According to HSE06+D3(BJ), PdGeTe4 in P2/m has a calculated electronic band gap of 0.00 eV.
According to r2SCAN+SOC, electrons in the conduction band of ordered Mg0.6Hg0.4Se in I-4m2, #119 has a highest power factor normalised by the relaxation time at 300 K of 1.5 ×10¹⁰ W/(m K² s), a highest power factor normalised by the relaxation time at 600 K of 4.0 ×10¹⁰ W/(m K² s) and a highest power factor normalised by the relaxation time at 900 K of 6.6 ×10¹⁰ W/(m K² s).